Calculated properties

crystal	space group	system	method	remark	result
ZnAu2Sr3	Pnma, no. 62	-	r2SCAN	-	average volume per atom 30.4 A^3/atom
Sc2LaO2N	P-3m1, no. 164	-	r2SCAN	-	O 2p orbital occupancy per atom 4.9; occupied O 2p band centre relative to E_F -5.92 eV; N 2p orbital occupancy per atom 4.3; occupied N 2p band centre relative to E_F -4.21 eV
MoZnSrBaO6	F-43m, no. 216	-	r2SCAN	-	frequency of the lowest Γ-point optical mode (negative values denote imaginary frequencies) -69.45 cm-1
O-La-Al glass (20 at.% La and 20 at.% Al, balance O)	-	Cl replacing O (Cl_O), mean value for the sites sampled	r2SCAN	the same calculation in HSE06 failed its lab check; a learned potential made the glass	(+/0) CTL above the VBM 3.86 eV; acceptor ionization energy (0/−) 3.83 eV; (+/−) CTL above the VBM 3.84 eV
GaFeF6	R-3, no. 148	temperature: 600 K	r2SCAN+U	-	third-order anharmonic force in classically sampled thermal configurations as a percent of the harmonic force 27; percentage contribution of four-phonon processes to the scattering of heat-carrying phonons 17; tunnelling contribution as a percentage of thermal conductivity 15
Ba4PtTi2O10	Cmce	at 600 K	r2SCAN	-	phonon thermal conductivity along the a axis 1.5 W/mK; lattice contribution to the b-axis thermal conductivity 0.94 W/mK; κ_lat (c axis) 1.3 W/mK
NpLi2NaBr6	R3, no. 146	-	r2SCAN+U	-	magnetic moment at the Np site 3.77 μB
CuLi2KF8	P-1, no. 2	-	HSE06	-	magnitude of the largest Cu magnetic moment within atomic spheres 0.58 μB; magnitude of the largest F magnetic moment within atomic spheres 0.48 μB